Crystal & Space group & System & Method & Remark & Lowest zone-centre optic mode frequency (negative when imaginary) [cm⁻¹] \\
\hline
As2 Ba4 Br1 Cl1 & P2/m & - & DFT (PBEsol) & - & 45.91 \\
Hf2 S1 Se1 Te2 & Imm2 & - & MACE-MPA-0 (machine-learned potential) & - & 48.47 \\
FeGa2Te4 & P-42m & -1.2% uniaxial strain along [001] & PET-OMat-S (machine-learned potential) & not the ground state & 50.71 \\
In1 Sb1 Te3 & P2$_1$/m & - & DFT (PBEsol) & - & 21.82 \\